Calculations on TaCrO4 (I4_1md) with r²SCAN+rVV10 yield a unit cell volume of 258.9 Å³, a number of formula units Z of 4 and a volume per atom of 10.79 Å³.